Simulation summary

Calculations on manganese titanate-II with r²SCAN+U yield a net moment of 0.00 μB/atom.